First-principles data

With derived from the RPA on formation and cohesion (on PBEsol's orbitals), we obtain for BeGaBS4 (I-4) a RPA-calculated energy of formation per atom of sulfur of -1.50 eV.